Calculated properties

| compound | symmetry | theory | result |
|---|---|---|---|
| Ge2SeS | P2_1/m | r2SCAN+rVV10 | single-crystal elastic constant C11 39.9 GPa; single-crystal elastic constant C12 36.7 GPa; single-crystal elastic constant C13 9.1 GPa; single-crystal elastic constant C22 97.3 GPa; single-crystal elastic constant C23 14.1 GPa; single-crystal elastic constant C33 47.8 GPa |
| NbSbO4 | Cm | r2SCAN with spin–orbit coupling | energy separation of the spin-split valence bands 3 meV; conduction-band spin splitting Δ_c 0.00 meV |